MoSSe monolayer (Se side down) contacted by TaN(100) | r2SCAN+rVV10 | height of the monolayer above the substrate surface 2.787 Å | WF of the contact 3.121 eV | shift of the vacuum level caused by the 2D overlayer 1.687 eV
Pd(001) on CaCO₃(101̄4) | r2SCAN+rVV10 | interfacial spacing d 2.06 Å
Al(111) on SrO-ended SrTiO₃(001) | r2SCAN+rVV10 | interfacial spacing d 2.43 Å
Ca(001) on LaScO3(001) (orthorhombic perovskite structure) | r2SCAN+rVV10 | interfacial spacing d 1.67 Å
PtTe₂ monolayer contacted by TaN(100) | r2SCAN+rVV10 (remark: the sheet didn't stay whole) | height of the monolayer above the substrate surface 2.81 Å | WF of the contact 3.15 eV | shift of the vacuum level caused by the 2D overlayer 1.37 eV
Cu(111) on CaTiO₃(100) | r2SCAN+rVV10 | interfacial spacing d 1.87 Å
Rh(111) on Ta₂O₅(111) | r2SCAN+rVV10 | interfacial spacing d 1.89 Å
Au(111) on ZnAl₂O₄(001) | r2SCAN+rVV10 | interfacial spacing d 2.56 Å
Ni(001) on HfGeO₄(001) | r2SCAN+rVV10 | interfacial spacing d 1.53 Å
Pt(111) on MgTiO₃(0001) | r2SCAN+rVV10 | interfacial spacing d 2.30 Å
Ag(111) on KCl(110) (rock salt structure) | r2SCAN+rVV10 | interfacial spacing d 2.90 Å
Ir(001) on CaO(001) | r2SCAN+rVV10 | interfacial spacing d 2.50 Å
Au(111) on LiTaO₃(101̄0) | r2SCAN+rVV10 | interfacial spacing d 2.19 Å
Bi(0001) on KTaO₃(110) | r2SCAN+rVV10 | interfacial spacing d 2.56 Å